Calculated properties

melt-quenched amorphous InGaZnO (atomic ratio In:Ga:Zn:O = 14.3:14.3:14.3:57.1), vacancy on the Zn site, arithmetic mean over sites
functional: r2SCAN
remark: the same calculation in HSE06 failed its lab check; a learned potential made the glass
transition level above valence band (0/-1): 0.67 eV
transition level above valence band (-1/-2): 0.58 eV
transition level above valence band (0/-2): 0.62 eV